Computed values

Q: What does r2SCAN meta-GGA give for Hf6Os7Al16 in Fm-3m?
A: The elastic constant (C11) is 231 GPa, the elastic constant (C12) is 148 GPa and the elastic constant (C44) is 116 GPa.

Task: estimate the r2SCAN meta-GGA result for CsBa2Cr2H11 in I4/mmm.
Answer: electrons per atom (filled shells, H 1s) 1.4 and band centre from the valence band top (filled shells, H 1s) -1.75 eV